DFT results

Formula  Space group  Method  Result
CaMnF5  C2/c, monoclinic  r2SCAN+U  net moment 0.00 μB per formula unit
PbSiF6  R-3m, rhombohedral  HSE06+D3  net magnetic moment 0.00 μB per formula unit